DFT results

DFT (r2SCAN) predicts that As$_{4}$HfNi$_{3}$PdTiZr [Pm, no. 6] has a Ni 3d orbital occupancy per atom of 8.9, an E$_{F}$-referenced center of mass of the occupied Ni 3d partial DOS of -2.31 eV, a Pd 4d orbital occupancy per atom of 9.1, an E$_{F}$-referenced center of mass of the occupied Pd 4d partial DOS of -4.02 eV, an As 4s orbital occupancy per atom of 1.6 and an E$_{F}$-referenced center of mass of the occupied As 4s partial DOS of -12.31 eV.